Computed values

[DFT-r2SCAN] lanthanum gallium arsenide (La10Ga3As3) (P-62m): electron population outside the atomic regions per formula unit = 0.31